DFT results

| formula | symmetry | case | method | remark | result | expt. |
|---|---|---|---|---|---|---|
| LuYO2(O2) | Cm | - | r2SCAN | - | splitting of the top two valence bands 0.03 eV | - |
| In4CrBr7 (indium chromium bromide) | C2/m | - | r2SCAN+U+rVV10 | - | electronic density of states at the Fermi level N(EF) 0.26 per eV per atom | - |
| MgNiGa intermetallic | Imma | - | r2SCAN | - | avg. Bader vol. (Mg) 5.9 Å³; avg. Bader vol. (Ni) 18.1 Å³; avg. Bader vol. (Ga) 19.2 Å³ | - |
| Ba3GeO | I4/mcm | (101) surface, outermost layer half a plane of BaGe, subsurface Ba | r2SCAN+rVV10 | - | calculated band gap at the surface 0.00 eV | - |
| Hf3Rh2CuGaAl2 | Amm2 | - | r2SCAN | - | bulk modulus 161 GPa | - |
| YRuPtGe2 (yttrium ruthenium platinum germanide) | I-4m2 | - | r2SCAN | - | electron occupation of the 4s subshell per germanium atom 1.3; Ge 4s-band center vs. EF (occupied states) -9.92 eV; electron occupation of the 4p subshell per germanium atom 2.9; Ge 4p-band center vs. EF (occupied states) -4.29 eV | - |
| layered lithium niobite | - | - | r2SCAN | - | Fröhlich coupling constant for electrons 1.64; Eb of the large electron polaron 110.3 meV; hole Fröhlich coupling constant α 0.84; binding energy of the large hole polaron 55.9 meV; hole large-polaron effective mass 0.799 m_e; high-frequency dielectric constant ε∞ used in the polaron model 8.26 | - |
| Ti6CoTe2 | P-62m | - | r2SCAN | - | formation energy from the elements -0.46 eV per atom | - |
| lutetium borate | Imma | - | PBE0 | without LO-TO splitting | highest optical phonon frequency at Γ 1280 1/cm | - |
| tetragonal AGS | - | +3.6% biaxial strain in (100), no Poisson relaxation | r2SCAN0 | - | calculated minimum direct energy gap 2.978 eV; median optical transition energy E_med 7.753 eV | unstrained AgGaS2 (I-42d): band gap = 2.7 eV |
| SrHfF6 (strontium hafnium fluoride) | R-3m | keeping the SrTiF6 lattice | HSE06 | - | calculated band gap Eg 9.34 eV | - |
| double perovskite strontium nickel tungstate | I4/m | (112) surface | r2SCAN+U | - | γ_surf 1.25 J/m^2 | - |
| BaZnInGa2 | Imm2 | - | r2SCAN | - | barium electric field gradient (Vzz) 4.29 ×10²¹ V/m²; asymmetry parameter of the electric field gradient at Ba 0.09; magnitude of CQ(Ba) 24.5 MHz; highest ν_NQR(Ba) 12.2 MHz; zinc electric field gradient (Vzz) -1.56 ×10²¹ V/m²; asymmetry parameter of the electric field gradient at Zn 0.81 | - |
| RbAg2Se2 (rubidium silver selenide) | P-3m1 | - | r2SCAN | - | D_calc 5.57 g/cm³; decomposition energy ΔEd (compound minus competing phases) 81 meV atom⁻¹; Fermi-level density of states 0.74 per eV per atom | - |
| C10H14N4S2 | P21/c | - | r2SCAN+rVV10 shifted to the HSE06 gap | - | na(589 nm) 1.75; index of refraction for b-polarized light (589 nm) 1.76; index of refraction at 589 nm for light polarized perpendicular to the ab-plane 2.02 | - |
| La5O2NS4 | C2/m | Pm incorporated on the La sublattice, Wyckoff position 4i (0.08, 0, 0.59) | r2SCAN with HSE06 band edges | - | number of unpaired non-4f electrons (q = +1) 1; number of unpaired non-4f electrons (q = 0) 0.00 | - |
| Sn3Te3Se | P21/m | - | r2SCAN+rVV10 | - | electronic density of states at the Fermi level N(EF) 0.38 per eV per atom | - |
| CaCuAs (calcium copper arsenide) | P63/mmc | electrons as charge carriers | HSE06 + spin-orbit coupling | - | largest ratio of power factor to scattering time at 300 K 25 ×10¹⁰ W/(m K² s); largest ratio of power factor to scattering time at 600 K 82 ×10¹⁰ W/(m K² s); largest ratio of power factor to scattering time at 900 K 130 ×10¹⁰ W/(m K² s) | - |
| amorphous Zn72Ge28 oxide | - | - | r2SCAN+rVV10 | a learned potential made the glass; this method failed its lab check; its conductivities tend to be low | κAF at 100 K 0.437 W/m·K; κAF at 150 K 0.548 W/m·K; κAF at 200 K 0.617 W/m·K; κAF at 250 K 0.663 W/m·K; κAF at 400 K 0.734 W/m·K; κAF at 500 K 0.756 W/m·K | - |
| Ag2InGaO4 | P-3m1 | O vacancy, site 2d at 1/3 2/3 0.42 | DD-RSH-CAM | further charges may be stable | ε(+2/+1) − Ev 1.32 eV; Ec − ε(+2/+1) 1.10 eV; ε(+1/0) − Ev 1.88 eV; Ec − ε(+1/0) 0.53 eV | - |
| F-43m InP(110) on F-43m InAs(110) | - | - | r2SCAN+rVV10 | - | interfacial work of separation 1.51 J/m^2; d_min across the interface 2.56 Å; dipole-induced energy shift at the interface 0.12 eV | - |
| Sr2PtHfO6 (strontium platinum hafnium oxide) | P21/c | - | HSE06 | - | calculated band gap Eg 3.53 eV | - |
| SrAgSbS3 | P21/m | - | r2SCAN | has imaginary modes | frequency of the most unstable phonon mode -63 1/cm; ω_max 298 1/cm; highest zone-centre LO frequency 298 1/cm | - |
| TiMoSi4 | C2/m | - | r2SCAN | - | electron occupation of the 3d subshell per titanium atom 3.2; Ti 3d-band center vs. EF (occupied states) -1.69 eV; electron occupation of the 4d subshell per molybdenum atom 5.6; Mo 4d-band center vs. EF (occupied states) -2.66 eV; electron occupation of the 3p subshell per silicon atom 2.7; Si 3p-band center vs. EF (occupied states) -4.03 eV | - |
| Fe6ScGa2Ir3O18 | P-31m | - | r2SCAN | - | highest magnetic moment on any atom 3.63 μB; saturation magnetization 0.00 T; E(lowest non-FM order) − E(FM) -292 meV per magnetic atom | - |
| Ba2MgZn2 | C2/c | - | r2SCAN | - | 44 component of the elastic stiffness tensor in Voigt notation 6.6 GPa; 55 component of the elastic stiffness tensor in Voigt notation 7.9 GPa; 66 component of the elastic stiffness tensor in Voigt notation 7.0 GPa; 15 component of the elastic stiffness tensor in Voigt notation 4.4 GPa; 25 component of the elastic stiffness tensor in Voigt notation -1.2 GPa; 35 component of the elastic stiffness tensor in Voigt notation 2.8 GPa | - |
| GdNiC2 (gadolinium nickel carbide) | Amm2 | - | r2SCAN | - | plasma energy 1.84 eV; rms band velocity at the Fermi level 2.55 ×10⁵ m/s; product of electrical resistivity ρ and carrier mean free path λ 41.6 ×10⁻¹⁶ Ω m²; smallest principal plasma frequency 1.32 eV; max. plasma freq. 2.54 eV; product of resistivity and electron mean free path along the most favourable axis 24.1 ×10⁻¹⁶ Ω m² | - |
| SnSiF6 | Fm-3m | - | r2SCAN | has imaginary modes; without LO-TO splitting | highest optical phonon frequency at Γ 682 1/cm | - |
| non-crystalline Al50N50 | - | As incorporated on the Al site | HSE06 | this method missed its lab check in oxides; a learned potential made the glass | site-to-site standard deviation of the vertical transition level (+1 → 0) relative to the valence band maximum 0.40 eV; site-to-site standard deviation of the vertical transition level (-1 → 0) relative to the valence band maximum 0.56 eV | - |
| MnAuSn2 intermetallic | P-3m1 | - | r2SCAN | - | logarithmic derivative of the magnetic moment with respect to volume 0.69; modulus of hydrostatic compression 70.5 GPa | - |
| Sc5Ag4In intermetallic | P4/mmm | - | r2SCAN | metallic, and in good metals electrons carry most of the heat | bulk/shear modulus ratio 2.42; P-wave velocity VP 4.60 km/s; S-wave velocity VS 2.37 km/s; average speed of sound 2.66 km/s; θ_Debye 289 K; lower limit of lattice thermal conductivity 0.70 W/m·K | - |
| Sc3CuSi2 (scandium copper silicide) | Pnma | - | r2SCAN | - | ρλ product along the least favorable axis 36.0 ×10⁻¹⁶ Ω m² | - |